Within optB88-vdW, Al (Cmcm) is found to have a unit cell volume of 71.98 Å³ and a number of atoms in the cell of 4. Within GGA-PBE, tetragonal Fe₁₀ErGe₂ (P4/nmm, tetragonal) is found to have a unit cell volume (Z = 2) of 339.6 Å³. Within r²SCAN+rVV10, rhombohedral gallium oxyhydroxide (GaO(OH)) (R3m, rhombohedral) is found to have a unit cell volume (hexagonal axes) of 104.4 Å³ and a number of formula units Z of 3. tetragonal MgPb₄Se₂Te₃ (I4mm, tetragonal) was studied in r²SCAN+rVV10, where its unit cell volume equals 613.8 Å³ and its number of atoms in the cell equals 20. Th3P4-type La₃Te₄ was studied in MS2, where its unit cell volume equals 881.4 Å³, its number of atoms in the cell equals 28 and its volume per atom equals 31.48 Å³. Within r²SCAN, VSn2 (Fddd) is found to have a unit cell volume (Z = 16) of 994.1 Å³ and a volume per atom of 20.71 Å³. Within rev-vdW-DF2, hexagonal scandium nitride (ScN) (P-6m2, hexagonal) is found to have a unit cell volume of 23.34 Å³ and a number of formula units Z of 1. Within r²SCAN+rVV10, Cu2MoBr6 (R-3) is found to have a unit cell volume (hexagonal axes) of 687.1 Å³ and a number of atoms in the cell of 27. Within r²SCAN, rhombohedral HfAl₂MgN₄ (R-3m, rhombohedral) is found to have a unit cell volume (hexagonal axes) of 265.4 Å³ and a number of atoms in the cell of 24. Si3BP5 (P1) was studied in r²SCAN+rVV10, where its unit cell volume equals 1357 Å³, its number of formula units Z equals 8 and its volume per atom equals 18.85 Å³. Within r²SCAN+rVV10, h-tungsten trioxide (P6/mmm, hexagonal) is found to have a unit cell volume (12 atoms) of 178.4 Å³ and a volume per atom of 14.86 Å³. Within PBEsol+D3(BJ), cubic calcium fluoride is found to have a unit cell volume of 155.5 Å³ and a number of atoms in the cell of 12. Within vdW-DF-cx, HfZrSi2As2 (P4mm) is found to have a unit cell volume of 106.0 Å³, a number of formula units Z of 1 and a volume per atom of 17.66 Å³. monoclinic ZnMg₂O₃ (C2/m, monoclinic) was studied in GGA-PBEsol, where its unit cell volume equals 229.5 Å³ and its number of atoms in the cell equals 24. tetragonal Ga₈CoLu₂ (P4/mmm, tetragonal) was studied in PET-OMat-S (machine-learned potential), where its unit cell volume equals 194.7 Å³ and its number of atoms in the cell equals 11. Within r²SCAN+U+rVV10, Ni2V4MoO15 (C2/m) is found to have a unit cell volume of 979.4 Å³, a number of atoms in the cell of 88 and a volume per atom of 11.13 Å³.